DFT results

We ran r²SCAN on trigonal NiMnTe<sub>2</sub> (space group #164) and found that its net magnetic moment is 3.0 μB/formula unit.
We ran r²SCAN on cubic ScCr<sub>2</sub>Co (space group #216) and found that its net magnetic moment is 0.21 μB/formula unit.